Computed values

## MnFe2Ni (R-3m), (11-20) surface, 7.3 Å film
DFT (r2SCAN) results
remark: doubtful
WF: 4.00 eV

## (1 0 0) anti-ReO3 Cu3N surface, terminated by half a layer of Cu over Cu2N
DFT (r2SCAN) results
WF: 3.53 eV
experiment: Cu3N (Pm-3m): work function = 5.06 eV